Computed values

* Mg2MnSe3 in Imm2: HSE06 (remark: other calculations of this phase find no net moment) magnetic moment per formula unit 5.00 μB
* Rb2TeO4 (rubidium tellurate) in Fd-3m: r²SCAN magnetic moment per formula unit 0.00 μB
* EuRu2P2 in I4/mmm: r²SCAN+rVV10 magnetic moment per formula unit 6.85 μB
* MoCu3S4 in P-43m: r²SCAN magnetic moment per formula unit 1.00 μB
* C15 TaV2 in Fd-3m: PBE+D3 magnetic moment per formula unit 0.00 μB
* Ca3Bi2Te6 in R-3m: HSE06 magnetic moment per formula unit 0.00 μB
* MnCo3Al4 in P4/mmm: GGA-PBEsol magnetic moment per formula unit 1.78 μB
* Pt3Si in Immm: r²SCAN magnetic moment per formula unit 0.00 μB